Simulation summary

crystal, symmetry, system, functional, result
Al2TeS4, C2/m, -, rev-vdW-DF2, electron effective mass 0.38 electron masses
Rb4RuO4, I4/m, -, r2SCAN, energy above hull 0.0 meV/atom; cohesive energy 3.65 eV/atom; density 4.50 g/cm³
Zn3TeO6, C2/c, -, r2SCAN shifted to the HSE06 gap, refractive index at 589 nm (perpendicular to the bc plane) 1.93; refractive index at 589 nm (along b) 1.95; refractive index at 589 nm (along c) 1.96
K4Y3InS8, R-3m, -, HSE06, calculated band gap 2.30 eV
AgCo2Sn4, R-3m, -, LDA, volume 18.7 Å³ per atom
K2LaPuO4, P2/m, -, r2SCAN, distance to the next valence band of its spin 0.00 eV
Rb5LaO4, Pmmn, -, r2SCAN+rVV10, energy above hull 28 meV/atom; cohesive energy 3.78 eV/atom; density 4.05 g/cm³
LaEuAu2, P2_1/m, -, r2SCAN, states at the Fermi level 0.80 per eV per atom
V4ZnC2P, P-6m2, -, r2SCAN, density 5.867 g/cm³; mean distance to the nearest neighbour 2.157 Å; lattice constant a 2.995 Å; lattice constant c 11.81 Å; mean distance from the Zn site to its 12 nearest neighbours 2.865 Å
Mg3Pd4Al2, P-3m1, on the lattice of Mg3Pd4Hg2, r2SCAN-L, calculated band gap 0.00 eV
C30H34, P-1, -, HSE06, calculated band gap 2.22 eV
Os(0001) deposited on Fe2P-type Pd2Si(11−21), -, -, r2SCAN+rVV10, work of separation 4.27 J/m²; work of adhesion (at most twice the metal's surface energy) 4.27 J/m²; contact angle 80 degrees; spacing 1.97 Å